First-principles data

Sc₅Pd₂Pt (I4/mcm, no. 140) | DFT (r2SCAN) | energy above hull (E_hull) 65 meV per atom | cohesive energy 5.06 eV atom⁻¹ | D(E_F) 1.03 per eV per atom | γ_band 19.36 mJ/(mol K²) | crystal density 6.57 g/cm³ | formation energy with SOC -0.803 eV atom⁻¹
Cu3SeBr2 (Imm2) | r²SCAN, harmonic, at constant volume | r2SCAN harmonic phonon heat capacity at 298 K 144.0 J/(mol K)
Ba₃TlBr (P2₁/m, no. 11) | r²SCAN+rVV10 | S_vib at 50 K 74.0 J/(mol K) | S_vib at 100 K 147.5 J/(mol K) | S_vib at 200 K 230.0 J/(mol K) | S_vib at 298 K 279.0 J/(mol K) | S_vib at 600 K 366.0 J/(mol K) | S_vib at 1000 K 429.5 J/(mol K)
BaPt2Al3 (Cmcm) | DFT (r2SCAN) | energy above hull (E_hull) 0.0 meV per atom | cohesive energy 5.00 eV atom⁻¹ | D(E_F) 0.34 per eV per atom | γ_band 4.86 mJ/(mol K²) | crystal density 8.40 g/cm³ | formation energy with SOC -0.954 eV atom⁻¹
PdAu₂Bi₂ (C2/m, no. 12) | DFT (r2SCAN) | energy above hull (E_hull) 70 meV per atom | cohesive energy 3.18 eV atom⁻¹ | D(E_F) 0.45 per eV per atom | γ_band 5.30 mJ/(mol K²) | crystal density 13.8 g/cm³ | formation energy with SOC -0.021 eV atom⁻¹
La2Co2Ni (C2/m) | DFT (r2SCAN) | energy above hull (E_hull) 68 meV per atom | cohesive energy 4.46 eV atom⁻¹ | D(E_F) 0.65 per eV per atom | γ_band 7.60 mJ/(mol K²) | crystal density 7.71 g/cm³
ZrTa₂Fe₃ (P4/mmm, no. 123) | DFT (r2SCAN) | energy above hull (E_hull) 83 meV per atom | cohesive energy 5.98 eV atom⁻¹ | D(E_F) 0.48 per eV per atom | γ_band 6.78 mJ/(mol K²) | crystal density 11.46 g/cm³ | formation energy with SOC -0.059 eV atom⁻¹
Y₃Ir₈Zn (R3m, no. 160) | DFT (r2SCAN) | energy above hull (E_hull) 69 meV per atom | cohesive energy 6.53 eV atom⁻¹ | D(E_F) 0.90 per eV per atom | γ_band 25.6 mJ/(mol K²) | crystal density 14.85 g/cm³ | formation energy with SOC -0.638 eV atom⁻¹
PdCu₂ (P-3m1, no. 164) | PBEsol+DMFT | Sommerfeld coefficient 2.265 mJ/(mol K²)
MnRu (Pmma, no. 51) | PBEsol+DMFT | Sommerfeld coefficient 7.324 mJ/(mol K²)
AlMo₃O₆ (R-3, no. 148) | PET-MAD, harmonic, on a structure that the potential relaxed and DFT didn't | upper-to-lower edge frequency ratio of the lowest phonon band gap (machine-learning potential, 1 if no gap) 1.03 | E_ZP (ML potential) 73.4 meV per atom | vibrational contribution to the entropy at T = 298 K (ML potential) 156 J/(mol K)
Cu₈Zn₃Si (P1, no. 1) | DFT (r2SCAN) | energy above hull (E_hull) 27 meV per atom | cohesive energy 3.42 eV atom⁻¹ | D(E_F) 0.26 per eV per atom | γ_band 7.3 mJ/(mol K²) | crystal density 8.45 g/cm³